DFT results

r²SCAN with HSE06 band edges predicts that substitutional ytterbium on the indium site in monoclinic InNbO4 has a zero phonon line (hole capture at charge -1) of 3.87 eV, a relaxation energy (hole capture at charge -1) of 0.43 eV, a mean phonon energy (hole capture at charge -1) of 83 meV, a lower bound on the Huang Rhys factor (hole capture at charge -1) of 5.2, a classical barrier to nonradiative capture (hole capture at charge -1) of 6.80 eV and an emission peak if radiative (hole capture at charge -1) of 3.44 eV. r²SCAN with HSE06 band edges gives Pb on Bi's site in rhombohedral BiAlO3 in R3c (remark: further charges may be stable) a zero phonon line (electron capture at charge 0) of 2.99 eV, a relaxation energy (electron capture at charge 0) of 0.87 eV, a mean phonon energy (electron capture at charge 0) of 57 meV, a lower bound on the Huang Rhys factor (electron capture at charge 0) of 15.3, a classical barrier to nonradiative capture (electron capture at charge 0) of 1.30 eV and an emission peak if radiative (electron capture at charge 0) of 2.12 eV.